First-principles data

Compound & Symmetry & System & Functional & Remark & Result \\
\hline
PtScMg & I4mm & - & r²SCAN+rVV10 & - & formation enthalpy -0.81 eV per atom \\
Sn5Ni2 & C2/c & - & r2SCAN & - & g(E_F) 0.39 per eV per atom \\
orthorhombic CaAg(111) grown on cubic Fe(110) & - & - & r²SCAN+rVV10 & - & interface separation energy 2.51 J/m^2; shortest interatomic distance across the interface 2.62 Å; contact potential difference Φ(CaAg) − Φ(Fe) -1.81 eV \\
BeMgSe2 & Cm & - & r2SCAN & - & lattice vibrational free energy at 50 K 45 meV per atom; lattice vibrational free energy at 100 K 43 meV per atom; lattice vibrational free energy at 200 K 28 meV per atom; lattice vibrational free energy at 298 K 4 meV per atom; lattice vibrational free energy at 600 K -109 meV per atom; lattice vibrational free energy at 1000 K -316 meV per atom \\
Mg5CaSe6 & C2/m & under biaxial strain of +1.6% in the (100) plane & HSE06 & - & longest Se bond length in the first coordination shell 2.907 Å; strain along the (100) plane normal -0.956 % \\
AgZrGe2O7 & C2 & - & r2SCAN & - & mean Bader effective charge Q_B of Ag 1.08 e; mean Bader effective charge Q_B of Zr 2.74 e; mean Bader effective charge Q_B of Ge 2.52 e; mean Bader effective charge Q_B of O -1.27 e \\
CoCuLa2O6 & P21/c & - & r²SCAN+U & - & m(Cu) -0.87 μB; m(Co) 2.79 μB \\
La4Ge2SSe & Cmmm & - & HSE06 & - & formation enthalpy -1.68 eV per atom \\
Cd2CaTl3F9 & P-3m1 & - & r2SCAN & - & F 2p orbital occupancy per atom 5.7; occupied F 2p band center relative to the valence band maximum -1.71 eV \\
Pt2PdY(212) & P4/mmm & - & LDA & - & workfunction 4.43 eV \\
YAgOTe & P4/nmm & - & r2SCAN & - & Te c-axis RMS displacement at 298 K 0.090 Å; rms displacement of Te perpendicular to c at 298 K 0.103 Å \\
ZnAg2Ba & R-3m & - & r2SCAN & - & lightness (L*) 85; CIE a* 1; CIE 1976 b* coordinate 5; CIELAB chroma C* 5 \\
Sn3La5O & P63/mcm & - & r2SCAN & - & mean Bader effective charge Q_B of La 1.37 e; mean Bader effective charge Q_B of Sn -1.81 e; mean Bader effective charge Q_B of O -1.44 e \\
RuBrCl5 & C2/c & - & r²SCAN+rVV10 & - & EFG V_zz (Ru) 6.83 ×10²¹ V/m²; EFG asymmetry (Ru) 0.41; Ru quadrupolar coupling constant C_Q (absolute value) 76.0 MHz; highest nuclear quadrupole resonance frequency of ruthenium 22.1 MHz; EFG V_zz (Br) 123 ×10²¹ V/m²; EFG asymmetry (Br) 0.03 \\
Ag9Cu & P4/mmm & - & r2SCAN & - & shear modulus of elasticity 29.9 GPa; Young's modulus E 82.0 GPa; ν 0.37; mass density 10.3 g/cm^3; bulk modulus 107 GPa; elastic anisotropy index Aᵁ 1.3 \\
La3Ni2Cu9 & Immm & - & r2SCAN & - & interband ε_2 at 3 eV 12; interband ε_2 at 5 eV 6.1 \\
ordered BaS0.2Se0.8 & Immm & - & PET-OMat-S (machine-learned potential) & - & lowest optical phonon frequency at Γ (imaginary shown as negative) 48.84 cm^-1 \\
Ru2Y5Te2 & Cmce & - & r²SCAN+rVV10 & - & unscreened plasma energy of the conduction electrons 2.03 eV; minimum unscreened ħω_p over polarizations 0.87 eV; lowest volume plasmon energy E_p 14.53 eV; solar-weighted absorptance of an optically thick sample 52 %; T_lum (film thickness 10 nm) 28 %; hyperbolic window width 0.00 eV \\
LaPt3Si & P4mm & - & r2SCAN & - & EFG asymmetry (La) 0.00; EFG V_zz (Si) -1.58 ×10²¹ V/m²; EFG asymmetry (Si) 0.00 \\
AuRbI3 & C2/m & - & r²SCAN+SOC & The undoped crystal's own electrons and holes change the coefficient by 10 μV/K or more up to 10¹⁹ per cm³ at 600 K and up to 10²⁰ at 900 K, and the second set's often at heavier doping and lower temperature too. Those values, of which some even have their sign reversed, hang on the gap, and on giving electrons and holes the same relaxation time. r2SCAN usually makes a gap too narrow. HSE06 gives these bands a gap of 0.79 eV & S (undoped, highest-σ direction, 300 K) -636 uV/K; S (undoped, highest-σ direction, 600 K) -364 uV/K; S (undoped, highest-σ direction, 900 K) -271 uV/K; Seebeck coeff. (intrinsic, 2nd most conductive direction, 300 K) 124 uV/K; Seebeck coeff. (intrinsic, 2nd most conductive direction, 600 K) -60 uV/K; Seebeck coeff. (intrinsic, 2nd most conductive direction, 900 K) -112 uV/K \\
BaAu2Zn5 & Immm & - & r2SCAN & - & interband ε_2 at 3 eV 6.2; interband ε_2 at 5 eV 5.2 \\
Ti4C2PSe & P-6m2 & - & r²SCAN+D3(BJ)-ATM & - & mean density of states in a window of roughly ±0.4 eV centred on E_F 0.404 states/eV per atom \\
AuNbTa3 & P-1 & - & r2SCAN & - & absorption cross section per particle volume (C_abs/V) for a small sphere immersed in water, 400 to 700 nm 14 μm²/μm³; absorption cross section per particle volume (C_abs/V) for a small sphere immersed in water, 700 to 1350 nm 3.4 μm²/μm³ \\
CuBa2Si2O7 & P-421m & - & r2SCAN & - & ab-plane hole mass 3.1 m_0 \\
NbPd3Ba4O12 & R-3m & - & r2SCAN & - & EFG V_zz (Nb) 1.72 ×10²¹ V/m²; EFG asymmetry (Nb) 0.00; Nb quadrupolar coupling constant C_Q (absolute value) 13.3 MHz; highest nuclear quadrupole resonance frequency of niobium 2.22 MHz \\
BiScS3 & P-1 & ordered, space group P-1, 75% unlike pairs & PET-OMat-S (machine-learned potential) & - & volume per atom 25.4 Å3/atom \\
NbCrIr6 & P-6m2 & - & r²SCAN+SOC & - & orbital moment of Cr for c-axis magnetisation 0.087 μB; Cr orbital moment for magnetization along the a axis 0.072 μB \\
Al2Cu2Se3S & C2 & nickel dopant on an aluminum site & r²SCAN, against HSE06's band edges & - & donor ionisation energy (E_C − E_D) 2.42 eV; acceptor ionisation energy (E_A − E_V) 1.01 eV; trap depth of the deepest defect level, relative to the nearest band edge 1.01 eV \\
wurtzite GaN & P63mc & complex formed by an aluminum dopant on a gallium site and a magnesium dopant on a gallium site & HSE06 & - & pairing energy (Fermi level at the valence band maximum, isolated defects minus complex) 0.03 eV; pairing energy (Fermi level in the middle of the gap, isolated defects minus complex) 0.03 eV; pairing energy (Fermi level at the conduction band minimum, isolated defects minus complex) 0.03 eV; pairing energy (neutral pair from neutral constituents, isolated defects minus complex) 0.03 eV \\
La6MgRu2 & C2/m & - & r2SCAN & - & Re ε_r at 633 nm wavelength 0.04; imaginary dielectric function ε_2(633 nm) 23 \\
AgNiSr2 & Amm2 & - & r2SCAN & - & (ρλ)_max (worst transport axis) 37.0 ×10⁻¹⁶ Ω m² \\
C32H26N2O2S4 & P-1 & - & r²SCAN+rVV10 & - & electron effective mass m* 7.00 m_0 \\